[DFT-LDA] AuCu3-type YIn3 (space group Pm-3m): volume of the conventional unit cell (Z = 1) = 91.98 Å³, volume per atom = 23.00 Å³
[rev-vdW-DF2] TaZr2Te6 (space group #12): unit cell volume = 515.2 Å³, number of formula units Z = 2
[PET-MAD-S 1.6+D3(BJ) (machine-learned potential)] In6SbAs5 (space group #156): cell volume V (Z = 1) = 347.8 Å³
[RPBE] alpha-Ta: volume of the unit cell = 37.24 Å³, number of atoms in the cell = 2
[r2SCAN meta-GGA] CaB2O4 (space group #15): unit cell volume (Z = 4) = 306.6 Å³
[Stillinger-Weber (force field)] HgCd4Te5 (space group #160): unit cell volume (hexagonal axes) = 1018 Å³, number of formula units Z = 3, volume per atom = 33.93 Å³
[r2SCAN+U] CoCuLi2F6 (space group #14): cell volume = 204.8 Å³, number of formula units Z = 2
[HSE06 hybrid DFT] wurtzite BP (space group P63mc): unit-cell volume (Z = 2) = 46.30 Å³, volume per atom = 11.57 Å³
[r2SCAN+rVV10] TiAgF6 (space group #12): conventional cell volume = 219.2 Å³, number of atoms in the cell = 16
[PET-OMAD-S (machine-learned potential)] MgAg2SiS4 (space group #31): cell volume V (Z = 2) = 336.4 Å³
[B3LYP] Au32SeS15 (space group #215): cell volume = 1272 Å³, number of atoms in the cell = 48
[DFT (PBEsol)] Hg2RbCsSbP (space group #164): unit cell volume (12 atoms) = 412.0 Å³
[r2SCAN meta-GGA] Au2BaSiTe3Se (space group #1): unit cell volume = 258.6 Å³, number of formula units Z = 1
[SOGGA] Ta4W3Al (space group Pmmm): unit cell volume (8 atoms) = 131.7 Å³, volume per atom = 16.46 Å³
[r2SCAN meta-GGA] CuAgY2 (space group #123): cell volume V (4 atoms) = 89.61 Å³
[HSE06+D3] Bi2SrLi2K2 (space group #166): volume of the conventional unit cell (hexagonal axes, Z = 3) = 621.8 Å³
[DFT (PBE)] CrVNd2O6 (space group #123): unit cell volume = 115.2 Å³, number of atoms in the cell = 10
[r2SCAN meta-GGA] InZnPtBa (space group #160): conventional cell volume (hexagonal axes, Z = 3) = 319.8 Å³, volume per atom = 26.65 Å³
[r2SCAN meta-GGA] Al5Ni4Ti (space group #123): conventional cell volume (Z = 1) = 125.8 Å³
[r2SCAN+rVV10] Cu3Pb2Cl8 (space group #12): unit-cell volume (26 atoms) = 622.2 Å³, volume per atom = 23.93 Å³
[SevenNet-l3i5 (machine-learned potential)] CuAg4 (space group #47): unit-cell volume (10 atoms) = 168.9 Å³
[DFT-LDA] B19 MoIr (space group Pmma): unit cell volume = 56.84 Å³, number of formula units Z = 2
[GFN1-xTB (tight binding)] Ga4PAs2Sb (space group #115): unit-cell volume = 198.4 Å³, number of formula units Z = 1
[r2SCAN meta-GGA] AlPO4-31 (space group R-3): volume of the conventional unit cell (hexagonal axes, 108 atoms) = 1905 Å³, volume per atom = 17.64 Å³